{"compound": "ZnₓMg₁₋ₓGeAs₂ (x = 0.375)", "space_group": "No. 122", "system": "substitutionally disordered alloy", "method": "HSE", "calculated band gap with spin-orbit coupling [eV]": 1.22, "calculated gap bowing [eV]": 0.23}
{"compound": "HfAuZn2", "space_group": "Cmcm", "method": "r²SCAN", "calculated band gap with spin-orbit coupling [eV]": 0.00}
{"compound": "orthorhombic CuMnSb₂", "space_group": "No. 38", "method": "r²SCAN", "calculated band gap with spin-orbit coupling [eV]": 0.00}
{"compound": "rhombohedral Sn₆AuPd₈", "space_group": "No. 148", "method": "r²SCAN", "calculated band gap with spin-orbit coupling [eV]": 0.00}
{"compound": "monoclinic Sn₃NiCa₂", "space_group": "No. 8", "method": "r²SCAN", "calculated band gap with spin-orbit coupling [eV]": 0.00}
{"compound": "cubic Pt₃BaP₃", "space_group": "No. 223", "method": "r²SCAN", "calculated band gap with spin-orbit coupling [eV]": 0.00}
{"compound": "hexagonal MnHfGe", "space_group": "No. 189", "method": "r²SCAN", "calculated band gap with spin-orbit coupling [eV]": 0.00}
{"compound": "Ca₂Ge₀.₁₂₅Si₀.₈₇₅O₄", "space_group": "No. 62", "system": "substitutionally disordered alloy", "method": "HSE", "calculated band gap with spin-orbit coupling [eV]": 5.84, "calculated least direct gap [eV]": 6.02, "calculated gap bowing [eV]": 0.31}
{"compound": "Sr5Al2Sn7", "space_group": "C2/m", "method": "r²SCAN", "calculated band gap with spin-orbit coupling [eV]": 0.00}
{"compound": "Sc5HfN4", "space_group": "C2/m", "method": "r²SCAN", "calculated band gap with spin-orbit coupling [eV]": 0.00}
{"compound": "InHfS2", "space_group": "P3m1", "method": "r²SCAN+rVV10", "calculated band gap with spin-orbit coupling [eV]": 0.00}
{"compound": "tetragonal BiPd₆Mg", "space_group": "No. 123", "method": "r²SCAN", "calculated band gap with spin-orbit coupling [eV]": 0.00}
{"compound": "Cu2PtSi", "space_group": "Immm", "method": "r²SCAN", "calculated band gap with spin-orbit coupling [eV]": 0.00}
{"compound": "rhombohedral Zn₂Co₃Ta₂", "space_group": "No. 166", "method": "r²SCAN", "calculated band gap with spin-orbit coupling [eV]": 0.00}
{"compound": "rhombohedral Sn₃Se₄", "space_group": "No. 166", "method": "HSE", "calculated band gap with spin-orbit coupling [eV]": 0.00}
{"compound": "monoclinic In₁₄ZnSr₈GeSe₁₆S₁₆", "space_group": "No. 6", "method": "HSEsol", "calculated band gap with spin-orbit coupling [eV]": 2.49, "density [g/cm³]": 4.70, "energy above competing phases [meV/atom]": 26}